When TiPdAu in I4mm (uniaxially strained by -2% along [110]) is calculated with SOGGA, the mean atomic volume is 15.3 Å³ per atom.